Calculated properties

At the HSE06 level, PbZrCl6 (lead zirconium chloride) (space group #12) shows a computed Eg (direct) of 4.09 eV, a computed band gap in the presence of spin-orbit coupling of 3.77 eV and a computed min. direct gap (incl. SOC) of 3.77 eV. At the r2SCAN+rVV10 level, MnPdTe2 (space group R3m) shows a Mn 3d projected DOS at the Fermi level (states/eV per Mn atom) of 0.23, a Pd 4d projected DOS at the Fermi level (states/eV per Pd atom) of 0.35, a Te 5s projected DOS at the Fermi level (states/eV per Te atom) of 0.010 and a Te 5p projected DOS at the Fermi level (states/eV per Te atom) of 0.47. At the r2SCAN+rVV10 level, CeSbOS2 (space group P21/m) shows an atomic volume of 20.5 Å^3/atom. According to r2SCAN with HSE06 band edges, the Se vacancy in zinc blende BeSe (space group #216) has an E_ZPL (electron capture, initial charge +2) of 1.79 eV, a reorganization energy for electron capture by the q = +2 defect of 0.53 eV, an average phonon energy for electron capture in charge state +2 of 34 meV, a Huang–Rhys factor S (lower bound, electron capture, q = +2) of 15.8, a classical barrier for nonradiative electron capture in the +2 charge state of 0.74 eV and a PL band maximum ħω_max for radiative capture of a CBM electron in charge state +2 of 1.26 eV.